First-principles data

Compound & Symmetry & Method & Minimum direct gap minus fundamental gap from HSE06 with spin-orbit coupling [eV] & HSE06 band gap reduction due to spin-orbit coupling [eV] \\
\hline
Ca(N3)2 & Fddd & HSE06 with spin-orbit coupling & 0.00 & 0.00 \\